Simulation summary

compound	symmetry	case	theory	remark	result
Ga2 S1 Si1	I-42d, #122	silicon-site nitrogen (N_{Si})	DFT-HSE06	-	ε(+/−) − E_v 1.47 eV; E_c − ε(+/−) 0.65 eV
Al3 N4 Y1	Cm, #8	yttrium-site magnesium (Mg_{Y})	DFT-HSE06	-	ε(+/0) − E_v 0.72 eV; E_c − ε(+/0) 3.02 eV; ε(0/−) − E_v 0.98 eV; E_c − ε(0/−) 2.76 eV
α-Al2O3	R-3c	Zn on Al's site next to a vacancy of Al	PBE0	Zn_Al–v_Al(0) can rearrange into a lower defect; Zn_Al–v_Al can rearrange into a lower defect	ε(0/−) − E_v 1.82 eV
SrBi2O6	P-31m	O vacancy	DD-RSH-CAM	-	ε(2+/+) − E_v 2.72 eV; E_c − ε(2+/+) 1.35 eV; ε(+/0) − E_v 3.20 eV; E_c − ε(+/0) 0.87 eV; ε(0/−) − E_v 3.51 eV; E_c − ε(0/−) 0.57 eV
RhSF	P3m1	Cl on S's site	DFT-HSE06	-	ε(+/0) − E_v 1.18 eV; E_c − ε(+/0) 0.86 eV; ε(0/−) − E_v 1.83 eV; E_c − ε(0/−) 0.22 eV
Ag4HgGe2S7	Cc	Ag vacancy, site 4a at 0.21 0.31 0.07	DD-RSH-CAM	-	ε(+/−) − E_v 0.80 eV; E_c − ε(+/−) 1.23 eV
Ba2 Hf1 O6 Ti1	P4mm, #99	oxygen-site nitrogen (N_{O}), 1b site (0.5, 0.5, 0.96)	r²SCAN with HSE06 band edges	further charges may be stable	ε(3+/2+) − E_v 1.19 eV; E_c − ε(3+/2+) 2.87 eV; ε(2+/0) − E_v 1.52 eV; E_c − ε(2+/0) 2.53 eV; ε(0/−) − E_v 1.61 eV; E_c − ε(0/−) 2.45 eV
Cu2 O1	Pn-3m, #224	copper divacancy (Vac_{Cu}–Vac_{Cu})	DFT-HSE06	the host may rearrange around v_Cu–v_Cu(-1)	ε(0/−) − E_v 0.21 eV; E_c − ε(0/−) 1.82 eV; ε(−/2−) − E_v 1.02 eV; E_c − ε(−/2−) 1.01 eV
Ag1 Ga1 S1 Se1	I212121, #24	selenium vacancy defect (Vac_{Se})	DD-RSH-CAM	-	ε(2+/0) − E_v 1.06 eV; E_c − ε(2+/0) 1.29 eV; ε(0/−) − E_v 1.87 eV; E_c − ε(0/−) 0.48 eV; ε(−/2−) − E_v 2.18 eV; E_c − ε(−/2−) 0.17 eV
Na2 O7 P2 Pd1	C2/c, #15	hydrogen in an interstitial position (H_{i})	r²SCAN with HSE06 band edges	-	ε(+/0) − E_v 2.37 eV; E_c − ε(+/0) 1.32 eV; ε(0/−) − E_v 2.74 eV; E_c − ε(0/−) 0.96 eV
Be1 Cd3 Te4	I-42m, #121	cadmium vacancy defect (Vac_{Cd}), 2a (0, 0, 0)	r²SCAN+rVV10 with HSE06 band edges	-	ε(−/2−) − E_v 0.66 eV; E_c − ε(−/2−) 1.41 eV
ordered GeSe0.875S0.125	P-1, #2	germanium-site gallium (Ga_{Ge}), 2i Wyckoff site with reduced coordinates (0.35, 0.46, 0.12)	DFT-HSE06	further charges may be stable	ε(+/−) − E_v 0.50 eV; E_c − ε(+/−) 0.93 eV
Ga1 In1 O4 Zn1	R3m, #160	zinc-site manganese (Mn_{Zn})	DD-RSH-CAM	-	ε(3+/2+) − E_v 0.45 eV; E_c − ε(3+/2+) 4.02 eV; ε(2+/+) − E_v 0.83 eV; ε(+/0) − E_v 2.54 eV; E_c − ε(+/0) 1.93 eV
Cl6 Pt1 Rb2	Fm-3m, #225	platinum vacancy defect (Vac_{Pt})	r²SCAN+rVV10 with HSE06 band edges	-	ε(−/2−) − E_v 2.74 eV; E_c − ε(−/2−) 0.41 eV
As2 Se1 Te2	R-3m, #166	tellurium vacancy defect (Vac_{Te})	DD-RSH-CAM	further charges may be stable	ε(2+/0) − E_v 0.58 eV; E_c − ε(2+/0) 0.07 eV
N5 Si3 Y1	P212121, #19	yttrium-site vanadium	DFT-HSE06	-	ε(2+/+) − E_v 0.47 eV; E_c − ε(2+/+) 4.67 eV; ε(+/0) − E_v 0.74 eV; E_c − ε(+/0) 4.40 eV; ε(0/−) − E_v 2.40 eV; E_c − ε(0/−) 2.74 eV